{"formula": "Y(BH4)3", "sg": "Fm-3c", "case": "Zr_Y center", "xc": "r2SCAN with HSE06 band edges", "remark": "further charges may be stable", "FWHM at 300 K of the luminescence from hole capture by a centre of charge 0 [eV]": 0.69}
{"formula": "Ga7BN8", "sg": "Cm", "case": "V_Ga center, 4b position, fractional coordinates 0.34, 0.24, 0.17", "xc": "r2SCAN with HSE06 band edges", "remark": "further charges may be stable", "PL band width W(300 K) for electron capture by the +1 state [eV]": 0.86}
{"formula": "cubic SrTiO3", "case": "H_i center", "xc": "DD-RSH-CAM", "remark": "The perfect crystal gains by a distortion that a defect or a carrier set off in another calculation, so it is probably unstable at 0 K, and these numbers are for the undistorted form", "FWHM at 300 K of the luminescence from hole capture by a centre of charge 0 [eV]": 0.67}
{"formula": "MgSeO4", "sg": "Cmcm", "case": "Cu on Mg's site", "xc": "r2SCAN with HSE06 band edges", "FWHM at 300 K of the luminescence from hole capture by a centre of charge -1 [eV]": 0.56}
{"formula": "BaPd(SO4)2", "sg": "C2/m", "case": "N on O's site, site 8j at 0.0 0.26 0.31", "xc": "r2SCAN with HSE06 band edges", "FWHM at 300 K of the luminescence from hole capture by a centre of charge -1 [eV]": 0.66}
{"formula": "SrTaF7", "sg": "P21/m", "case": "Li_Sr center", "xc": "r2SCAN with HSE06 band edges", "remark": "further charges may be stable", "PL band width W(300 K) for electron capture by the 0 state [eV]": 1.01}
{"formula": "Ta3SBr7", "sg": "Cm", "case": "Se_Br center, 4b position, fractional coordinates 0.18, 0.25, 0.27", "xc": "r2SCAN+rVV10 with HSE06 band edges", "FWHM at 300 K of the luminescence from hole capture by a centre of charge -1 [eV]": 0.25}
{"formula": "post-aragonite BaCO3", "case": "O_i center", "xc": "r2SCAN with HSE06 band edges", "remark": "further charges may be stable", "PL band width W(300 K) for electron capture by the -1 state [eV]": 1.00}
{"formula": "1T-HfS2", "case": "P_S center", "xc": "DD-RSH-CAM", "PL band width W(300 K) for electron capture by the 0 state [eV]": 0.39}
{"formula": "Zr3Sn2Se8", "sg": "C2/m", "case": "In_Sn center", "xc": "r2SCAN+rVV10 with HSE06 band edges", "remark": "further charges may be stable", "PL band width W(300 K) for electron capture by the 0 state [eV]": 0.26}
{"formula": "LaAgOTe", "sg": "P4/nmm", "case": "Sr on Ag's site", "xc": "r2SCAN with HSE06 band edges", "remark": "further charges may be stable", "FWHM at 300 K of the luminescence from hole capture by a centre of charge -1 [eV]": 0.33}
{"formula": "SrZnAsF", "sg": "P4/nmm", "case": "Zn_Sr center", "xc": "r2SCAN with HSE06 band edges", "FWHM at 300 K of the luminescence from hole capture by a centre of charge -1 [eV]": 0.33}